r²SCAN gives Si at an interstitial site (Si_i) in MgZr2N (R-3m, #166) a binding energy for single-Si insertion of 0.20 eV, a volume occupied by a single inserted Si atom of 8.4 Å^3 and a change in total cell magnetisation on addition of one silicon atom of 0.00 Bohr magnetons.